We ran DFT-r2SCAN on NiSi2(111)/Si(111) interface (type B) with Y substituted for Ni (1.95×10¹⁴ cm⁻²) (remark: another sort of site lies lower; a lone dopant may differ; an idealized interface; this method failed its lab check) and found that its energy to transfer the dopant from the NiSi2 interior to the interface is -2.99 eV.
When P_Ge at the PdGe(001)/Ge(111) interface (1.2×10¹⁴ cm⁻²) is calculated with DFT-r2SCAN (remark: the reference site may not be converged; an idealized interface; this method failed its lab check), the solute segregation energy ΔE_seg referenced to a bulk-like site in Ge is -1.20 eV, the energy to transfer the dopant from the PdGe interior to the interface is -0.73 eV and the energy to move the dopant from the germanium interior to the PdGe interior is -0.47 eV.
When substitutional B on the Si site at the β-Si3N4/Si(111) interface (1.95×10¹⁴ cm⁻²) is calculated with DFT-r2SCAN (remark: another sort of site lies lower; a nearly equal site gives another shift; an idealized interface; this method failed its lab check), the solute segregation energy ΔE_seg referenced to a bulk-like site in Si is -0.13 eV, the segregation energy E_seg from the β-Si3N4 bulk to the interface is -2.08 eV and the partition energy between β-Si3N4 and Si (E in β-Si3N4 minus E in Si) is 1.95 eV.
We ran DFT-r2SCAN on Ga- or In-site Zn at the In0.5Ga0.5As-on-InP(001) interface (1.43×10¹⁴ cm⁻²) and found that its energy to transfer the dopant from the InP interior to the interface is -0.20 eV, its energy to transfer the dopant from the In0.5Ga0.5As interior to the interface is 0.04 eV and its impurity transfer energy from bulk InP to bulk In0.5Ga0.5As is -0.24 eV.
We ran DFT-r2SCAN on In_Si at the MoSi2(110)/Si(001) interface (0.56×10¹⁴ cm⁻²) (remark: an idealized interface; this method failed its lab check) and found that its solute segregation energy ΔE_seg referenced to a bulk-like site in Si is -1.25 eV, its energy to transfer the dopant from the MoSi2 interior to the interface is -1.81 eV and its electron barrier change due to interface doping, ΦBn(doped) − ΦBn(clean) is -0.01 eV.
When Bi in place of As or P at the interface of In0.5Al0.5As on InP(001) (1.43×10¹⁴ per cm²) is calculated with DFT-r2SCAN, the energy to transfer the dopant from the InP interior to the interface is -0.03 eV, the energy to transfer the dopant from the In0.5Al0.5As interior to the interface is -0.10 eV, the impurity transfer energy from bulk InP to bulk In0.5Al0.5As is 0.07 eV and the change in the band offsets of In0.5Al0.5As relative to InP is -0.01 eV.
We ran DFT-r2SCAN on Ge in place of Si at the interface of C49-TiSi2(131) on Si(111) (1.3×10¹⁴ per cm²) (remark: an idealized interface; this method failed its lab check) and found that its solute segregation energy ΔE_seg referenced to a bulk-like site in Si is -0.07 eV, its energy change on moving the dopant from bulk C49-TiSi2 to the interface is -0.37 eV, its ΔE_partition (Si → C49-TiSi2) is 0.30 eV and its electron barrier change due to interface doping, ΦBn(doped) − ΦBn(clean) is -0.01 eV.
We ran DFT-HSE06 on Ge_Si at the TaSi2(10-10)/Si(001) interface (1.12×10¹⁴ cm⁻²) (remark: the contact is strongly strained; an idealized interface; the same calculation in r2SCAN failed its lab check) and found that its solute segregation energy ΔE_seg referenced to a bulk-like site in Si is -0.06 eV, its energy to transfer the dopant from the TaSi2 interior to the interface is -0.60 eV and its energy to move the dopant from the silicon interior to the TaSi2 interior is 0.54 eV.
We ran DFT-HSE06 on Sn_Ge at the NiGe(101)/Ge(111) interface (1.79×10¹⁴ cm⁻²) (remark: an idealized interface; the same calculation in r2SCAN failed its lab check) and found that its solute segregation energy ΔE_seg referenced to a bulk-like site in Ge is -0.54 eV, its energy to transfer the dopant from the NiGe interior to the interface is -0.47 eV and its energy to move the dopant from the germanium interior to the NiGe interior is -0.07 eV.
When the GaP/Si(001) heterojunction with Sn replacing an interfacial Si atom (1.69×10¹⁴ cm⁻²) is calculated with DFT-r2SCAN, the solute segregation energy ΔE_seg referenced to a bulk-like site in Si is -0.09 eV and the shift in band alignment of GaP with respect to silicon is 0.03 eV.
When magnesium incorporated on aluminum, gallium or indium sites at the interface between In0.5Al0.5As and the In0.5Ga0.5As(001) substrate (0.72×10¹⁴ cm⁻²) is calculated with DFT-r2SCAN, the energy to transfer the dopant from the In0.5Ga0.5As interior to the interface is 0.04 eV and the energy to transfer the dopant from the In0.5Al0.5As interior to the interface is -0.12 eV.
When Te_Si at the TiSi(101)/Si(001) interface (0.84×10¹⁴ cm⁻²) is calculated with DFT-r2SCAN (remark: a nearly equal site gives another shift; an idealized interface; this method failed its lab check), the solute segregation energy ΔE_seg referenced to a bulk-like site in Si is -1.65 eV, the energy to transfer the dopant from the TiSi interior to the interface is -1.56 eV and the electron barrier change due to interface doping, ΦBn(doped) − ΦBn(clean) is -0.31 eV.
When NiGe(212)/Ge(001) interface with interstitial O (1.55×10¹⁴ cm⁻²) is calculated with DFT-HSE06 (remark: another sort of site lies lower; the contact is strongly strained; an idealized interface; the same calculation in r2SCAN failed its lab check), the solute segregation energy ΔE_seg referenced to a bulk-like site in Ge is -0.70 eV, the energy to transfer the dopant from the NiGe interior to the interface is -2.08 eV and the energy to move the dopant from the germanium interior to the NiGe interior is 1.39 eV.